Computed values

## non-crystalline SiO2-Al2O3-Y2O3 (molar ratio 66.7:16.7:16.7)
r2SCAN with HSE06's shift results
remark: a learned potential made the glass
calculated Tauc gap: 6.41 eV
refractive index at 633 nm: 1.654

## non-crystalline Te66Ge28Se6
r2SCAN with HSE06's shift results
remark: a learned potential made the glass; this method failed a lab check: Tauc gap, between like materials
calculated Tauc gap: 0.524 eV